DFT results

r2SCAN+rVV10 predicts that Sr8Sb5Te [I-4] has an elastic constant (C11) of 75.3 GPa, an elastic constant (C12) of 17.4 GPa, an elastic constant (C13) of 16.8 GPa, an elastic constant (C33) of 74.1 GPa, an elastic constant (C44) of 16.2 GPa and an elastic constant (C66) of 17.3 GPa.
r2SCAN predicts that Ti₃Ir₂Pt [P4/mmm] has an elastic constant (C11) of 390 GPa, an elastic constant (C12) of 112 GPa, an elastic constant (C13) of 171 GPa, an elastic constant (C33) of 351 GPa, an elastic constant (C44) of 95.6 GPa and an elastic constant (C66) of 64.5 GPa.
r2SCAN gives Mg₂ScTaN₄ [P2/m] an elastic constant (C11) of 384 GPa, an elastic constant (C12) of 89.9 GPa, an elastic constant (C13) of 80.7 GPa, an elastic constant (C22) of 478 GPa, an elastic constant (C23) of 76.9 GPa and an elastic constant (C33) of 466 GPa.
r2SCAN gives VPd₅Al [P4/mmm] an elastic constant (C11) of 237 GPa, an elastic constant (C12) of 122 GPa, an elastic constant (C13) of 131 GPa, an elastic constant (C33) of 221 GPa, an elastic constant (C44) of 85.6 GPa and an elastic constant (C66) of 91.8 GPa.
r2SCAN gives BaSr₂In₂ [P4/mbm] an elastic constant (C11) of 32.7 GPa, an elastic constant (C12) of 21.7 GPa, an elastic constant (C13) of 20.1 GPa, an elastic constant (C33) of 22.6 GPa, an elastic constant (C44) of 13.9 GPa and an elastic constant (C66) of 22.7 GPa.
r2SCAN gives La3ZnSi [P-1] an elastic constant (C45) of -2.8 GPa, an elastic constant (C46) of 3.4 GPa and an elastic constant (C56) of 10.2 GPa.
r2SCAN+U predicts that BaNi(CO₃)₂ [R-3] has an elastic constant (C11) of 187 GPa, an elastic constant (C12) of 79.0 GPa, an elastic constant (C13) of 62.8 GPa, an elastic constant (C33) of 78.8 GPa, an elastic constant (C44) of 23.9 GPa and an elastic constant (C14) of 16.8 GPa.
r2SCAN gives YNi4B2 [P42/mnm] an elastic constant (C11) of 292 GPa, an elastic constant (C12) of 150 GPa, an elastic constant (C13) of 160 GPa, an elastic constant (C33) of 300 GPa, an elastic constant (C44) of 120 GPa and an elastic constant (C66) of 143 GPa.
r2SCAN predicts that Ti2PtCu [P21/m] has an elastic constant (C11) of 267 GPa, an elastic constant (C12) of 122 GPa, an elastic constant (C13) of 117 GPa, an elastic constant (C22) of 305 GPa, an elastic constant (C23) of 109 GPa and an elastic constant (C33) of 221 GPa.
r2SCAN+rVV10 predicts that C12H15BrN2O2 [P21/m] has an elastic constant (C46) of -0.4 GPa.
r2SCAN predicts that YPdIn₂ [I4mm] has an elastic constant (C11) of 138 GPa, an elastic constant (C12) of 60.2 GPa, an elastic constant (C13) of 68.5 GPa, an elastic constant (C33) of 143 GPa, an elastic constant (C44) of 53.9 GPa and an elastic constant (C66) of 45.8 GPa.
r2SCAN gives Rb4(O2)3 [Fdd2] an elastic constant (C11) of 30.7 GPa, an elastic constant (C12) of 20.7 GPa, an elastic constant (C13) of 23.6 GPa, an elastic constant (C22) of 36.1 GPa, an elastic constant (C23) of 24.8 GPa and an elastic constant (C33) of 36.9 GPa.